Calculated properties

Compound  Space group  Functional  Result
C16H17ClN2O4  P-1, No. 2  r²SCAN+rVV10  number of electrons in occupied 2p states per C atom 2.7; occupied C 2p band center relative to the valence band maximum -5.17 eV; number of electrons in occupied 1s states per H atom 0.7; occupied H 1s band center relative to the valence band maximum -5.54 eV; number of electrons in occupied 2p states per O atom 4.4; occupied O 2p band center relative to the valence band maximum -4.30 eV
Sm2SnS5  Pbam, No. 55  DFT (r2SCAN)  number of electrons in occupied 5d states per Sm atom 1.8; number of electrons in occupied 5s states per Sn atom 1.2; occupied Sn 5s band center relative to the valence band maximum -8.19 eV; number of electrons in occupied 5p states per Sn atom 1.9; number of electrons in occupied 3p states per S atom 4.7; occupied S 3p band center relative to the valence band maximum -2.59 eV
V2CSb  P63/mmc  DFT (r2SCAN)  number of electrons in occupied 3d states per V atom 3.9; centre of gravity of the occupied V 3d states with respect to the Fermi energy -2.57 eV; number of electrons in occupied 2p states per C atom 3.4; centre of gravity of the occupied C 2p states with respect to the Fermi energy -4.40 eV; number of electrons in occupied 5s states per Sb atom 1.6; centre of gravity of the occupied Sb 5s states with respect to the Fermi energy -10.19 eV
SrCuGe2  Cmcm  DFT (r2SCAN)  number of electrons in occupied 3d states per Cu atom 9.7; centre of gravity of the occupied Cu 3d states with respect to the Fermi energy -3.41 eV; number of electrons in occupied 4s states per Ge atom 1.6; centre of gravity of the occupied Ge 4s states with respect to the Fermi energy -8.47 eV; number of electrons in occupied 4p states per Ge atom 3.2; centre of gravity of the occupied Ge 4p states with respect to the Fermi energy -2.76 eV
K2Co(C2O4)2·6H2O  P2_1/c, No. 14  r²SCAN+U+rVV10  number of electrons in occupied 2p states per C atom 1.9; occupied C 2p band center relative to the valence band maximum -6.80 eV; number of electrons in occupied 2p states per O atom 4.9; occupied O 2p band center relative to the valence band maximum -3.96 eV
La2Ni4SnAs3  P-4m2, No. 115  DFT (r2SCAN)  number of electrons in occupied 5s states per Sn atom 1.4; centre of gravity of the occupied Sn 5s states with respect to the Fermi energy -7.78 eV; number of electrons in occupied 5p states per Sn atom 2.7; centre of gravity of the occupied Sn 5p states with respect to the Fermi energy -3.53 eV; number of electrons in occupied 4s states per As atom 1.6; centre of gravity of the occupied As 4s states with respect to the Fermi energy -11.68 eV
GdPd3  Pm-3m, No. 221  DFT (r2SCAN)  number of electrons in occupied 5d states per Gd atom 2.0; centre of gravity of the occupied Gd 5d states with respect to the Fermi energy -2.82 eV; number of electrons in occupied 4f states per Gd atom 7.1; centre of gravity of the occupied Gd 4f states with respect to the Fermi energy -4.54 eV; number of electrons in occupied 4d states per Pd atom 9.3; centre of gravity of the occupied Pd 4d states with respect to the Fermi energy -2.54 eV
GeTe  Cmcm  r²SCAN+rVV10  number of electrons in occupied 4s states per Ge atom 1.9; occupied Ge 4s band center relative to the valence band maximum -7.56 eV; number of electrons in occupied 4p states per Ge atom 2.2; number of electrons in occupied 5s states per Te atom 1.8; occupied Te 5s band center relative to the valence band maximum -11.39 eV; number of electrons in occupied 5p states per Te atom 4.1
Ba2AcIrO6  C2/m, No. 12  DFT (r2SCAN)  number of electrons in occupied 5d states per Ir atom 6.2; occupied Ir 5d band center relative to the valence band maximum -4.57 eV; number of electrons in occupied 2p states per O atom 4.9; occupied O 2p band center relative to the valence band maximum -3.39 eV
Mg8In2Sn  C2/m  DFT (r2SCAN)  number of electrons in occupied 5s states per In atom 1.6; centre of gravity of the occupied In 5s states with respect to the Fermi energy -5.54 eV; number of electrons in occupied 5p states per In atom 3.3; centre of gravity of the occupied In 5p states with respect to the Fermi energy -2.76 eV; number of electrons in occupied 5s states per Sn atom 1.8; centre of gravity of the occupied Sn 5s states with respect to the Fermi energy -7.54 eV
PuWB4  Pbam, No. 55  DFT (r2SCAN)  number of electrons in occupied 2p states per B atom 2.4; centre of gravity of the occupied B 2p states with respect to the Fermi energy -4.48 eV
C8H4F3NO3  Pnma  r²SCAN+rVV10  number of electrons in occupied 2p states per C atom 2.5; occupied C 2p band center relative to the valence band maximum -4.50 eV; number of electrons in occupied 1s states per H atom 0.7; occupied H 1s band center relative to the valence band maximum -5.07 eV; number of electrons in occupied 2p states per O atom 4.4; occupied O 2p band center relative to the valence band maximum -2.76 eV
Mg2In2Bi  P-1, No. 2  r²SCAN+rVV10  number of electrons in occupied 5s states per In atom 1.5; centre of gravity of the occupied In 5s states with respect to the Fermi energy -5.07 eV; number of electrons in occupied 5p states per In atom 2.3; centre of gravity of the occupied In 5p states with respect to the Fermi energy -3.29 eV; number of electrons in occupied 6s states per Bi atom 1.9; centre of gravity of the occupied Bi 6s states with respect to the Fermi energy -11.02 eV
CuAu3Al2  C2/m  DFT (r2SCAN)  number of electrons in occupied 3d states per Cu atom 9.8; centre of gravity of the occupied Cu 3d states with respect to the Fermi energy -2.66 eV; number of electrons in occupied 5d states per Au atom 9.6; centre of gravity of the occupied Au 5d states with respect to the Fermi energy -5.37 eV; number of electrons in occupied 3p states per Al atom 2.4; centre of gravity of the occupied Al 3p states with respect to the Fermi energy -4.54 eV
NaLi2Bi3S6  C2/m, No. 12  DFT (r2SCAN)  number of electrons in occupied 6s states per Bi atom 2.0; occupied Bi 6s band center relative to the valence band maximum -9.76 eV; number of electrons in occupied 6p states per Bi atom 2.1; number of electrons in occupied 3p states per S atom 4.9; occupied S 3p band center relative to the valence band maximum -2.08 eV
Ba5Zn5In  P-6m2, No. 187  DFT (r2SCAN)  number of electrons in occupied 5p states per In atom 3.6; centre of gravity of the occupied In 5p states with respect to the Fermi energy -0.62 eV
Bi3O5  P-1  DFT (r2SCAN)  number of electrons in occupied 6s states per Bi atom 1.6; occupied Bi 6s band center relative to the valence band maximum -8.74 eV; number of electrons in occupied 6p states per Bi atom 1.3; occupied Bi 6p band center relative to the valence band maximum -4.01 eV; number of electrons in occupied 2p states per O atom 5.0; occupied O 2p band center relative to the valence band maximum -2.80 eV
C10H6F3N  P2_12_12_1, No. 19  r²SCAN+rVV10  number of electrons in occupied 2p states per C atom 2.7; occupied C 2p band center relative to the valence band maximum -4.93 eV; number of electrons in occupied 1s states per H atom 0.7; occupied H 1s band center relative to the valence band maximum -5.62 eV; number of electrons in occupied 2p states per N atom 3.6; occupied N 2p band center relative to the valence band maximum -3.17 eV
C5H4AgN5O4  P2_1/c, No. 14  r²SCAN+rVV10  number of electrons in occupied 4d states per Ag atom 9.8; occupied Ag 4d band center relative to the valence band maximum -1.93 eV; number of electrons in occupied 2p states per C atom 2.3; occupied C 2p band center relative to the valence band maximum -6.29 eV; number of electrons in occupied 2p states per O atom 4.5; occupied O 2p band center relative to the valence band maximum -4.40 eV
C4H12B10O4  P-1, No. 2  r²SCAN+rVV10  number of electrons in occupied 2p states per O atom 4.7; occupied O 2p band center relative to the valence band maximum -3.18 eV
KLi4Ag3Cl12  Im-3, No. 204  DFT (r2SCAN)  number of electrons in occupied 3p states per K atom 6.0; centre of gravity of the occupied K 3p states with respect to the Fermi energy -12.14 eV; number of electrons in occupied 4d states per Ag atom 9.4; centre of gravity of the occupied Ag 4d states with respect to the Fermi energy -3.80 eV; number of electrons in occupied 3p states per Cl atom 5.5; centre of gravity of the occupied Cl 3p states with respect to the Fermi energy -2.31 eV
C17H14O4  P-1, No. 2  r²SCAN+rVV10  number of electrons in occupied 2p states per C atom 2.7; occupied C 2p band center relative to the valence band maximum -5.53 eV; number of electrons in occupied 1s states per H atom 0.7; occupied H 1s band center relative to the valence band maximum -6.24 eV; number of electrons in occupied 2p states per O atom 4.3; occupied O 2p band center relative to the valence band maximum -4.86 eV
LiBiPd2O4  P4/nmm, No. 129  DFT (r2SCAN)  number of electrons in occupied 2p states per O atom 5.0; occupied O 2p band center relative to the valence band maximum -4.13 eV
Sr3AlBi3  Cmce, No. 64  r²SCAN+rVV10  number of electrons in occupied 3p states per Al atom 2.1; number of electrons in occupied 6s states per Bi atom 1.7; occupied Bi 6s band center relative to the valence band maximum -10.36 eV; number of electrons in occupied 6p states per Bi atom 4.5; occupied Bi 6p band center relative to the valence band maximum -1.60 eV